monoclinic SrSnSe₂ [C2/c, No. 15]; DD-r2SCANH with spin-orbit coupling; smallest vertical gap relative to the band gap Eg, both from DD-r2SCANH 0.02 eV
monoclinic CsSiPTe [C2, No. 5]; DD-r2SCANH with spin-orbit coupling; smallest vertical gap relative to the band gap Eg, both from DD-r2SCANH 0.04 eV
monoclinic magnesium hydrogen sulfate [P2₁/c, No. 14]; DD-r2SCANH; smallest vertical gap relative to the band gap Eg, both from DD-r2SCANH 0.06 eV
chalcopyrite cadmium silicon arsenide [I4̄2d, No. 122]; DD-r2SCANH with spin-orbit coupling; smallest vertical gap relative to the band gap Eg, both from DD-r2SCANH 0.00 eV